Simulation summary

Sn3PbS3Se in Cm by DFT-HSE06 => volume of the unit cell (Z = 2) 425.3 Å³
Ag2 Cd1 Ge1 S1 Se3 in #38 by DFT-HSE06 => unit cell volume 824.0 Å³, number of formula units Z 4, volume per atom 25.75 Å³
Pt3Cd in I4/mmm by DFT-r2SCAN => unit cell volume (Z = 2) 129.0 Å³, volume per atom 16.12 Å³
I-Cu<sub>2</sub>WSe<sub>4</sub> by r²SCAN+rVV10 => conventional cell volume (Z = 2) 328.7 Å³
hexagonal LaCl<sub>3</sub> in #176 by PET-MAD-S 1.6 (machine-learned potential) => cell volume 215.5 Å³, number of atoms in the cell 8, volume per atom 26.94 Å³
H1 Pd1 Pt1 in #187 by r²SCAN+rVV10 => unit cell volume (3 atoms) 33.66 Å³
Au1 O2 Rb1 in #63 by DFT-PBEsol => conventional cell volume (Z = 4) 344.4 Å³
I1 Nb1 Se12 Ta2 in #114 by HISS => volume of the conventional unit cell 1820 Å³, number of atoms in the cell 64, volume per atom 28.44 Å³
ordered ZnSiAs<sub>0.5</sub>P<sub>1.5</sub> in #5 by DFT-r2SCAN => cell volume (16 atoms) 312.2 Å³
ordered Ge<sub>0.25</sub>Si<sub>0.75</sub> in #156 by DFT-PBE => volume of the conventional unit cell (4 atoms) 85.02 Å³
HfTaC2 in P4/mmm by rev-vdW-DF2 => cell volume V 46.27 Å³, number of atoms in the cell 4
ordered Ba<sub>0.5</sub>Ca<sub>0.5</sub>Si<sub>2</sub> in #20 by DFT-HSE06 => volume of the conventional unit cell 560.4 Å³, number of atoms in the cell 24
ordered Na<sub>1.5</sub>Li<sub>0.5</sub>BF<sub>5</sub> in #12 by vdW-DF-cx => volume of the conventional unit cell 413.9 Å³, number of atoms in the cell 32
Ac2 Mn1 O6 Tc1 in #53 by DFT-r2SCAN => unit cell volume 265.8 Å³, number of formula units Z 2, volume per atom 13.29 Å³
Pb4 Pd1 Rh1 in #97 by DFT-PBEsol => unit cell volume 266.6 Å³, number of atoms in the cell 12
Ag1 Pd7 in #225 by EAM (force field) => unit cell volume 478.0 Å³, number of formula units Z 4
Mo2AlSb3 in P-4m2 by DFT-PBEsol => unit cell volume 114.8 Å³, number of formula units Z 1, volume per atom 19.14 Å³
Au1 H3 Mg3 Pd2 in #47 by DFT-PBE => volume of the conventional unit cell (Z = 1) 113.0 Å³
Y3Zn9Ge2 in Immm by DFT-r2SCAN => cell volume V (28 atoms) 497.6 Å³
pre-perovskite PbTiO3 in I4/m by DFT-PBEsol => cell volume 578.9 Å³, number of formula units Z 8
Sc3HfRh4 in R-3m by DFT-r2SCAN => cell volume V (hexagonal axes) 402.5 Å³, number of atoms in the cell 24
ScAl6GaN8 in P3m1 by DFT-PBEsol => cell volume V 176.3 Å³, number of formula units Z 1
In2Al2PSb3 in R3m by PET-OMAD-S (machine-learned potential) => unit cell volume (hexagonal axes) 1409 Å³, number of formula units Z 6, volume per atom 29.34 Å³
ordered KCl<sub>0.5</sub>Br<sub>0.5</sub> in #123 by PBEsol+D3(BJ) => unit cell volume (4 atoms) 122.7 Å³, volume per atom 30.68 Å³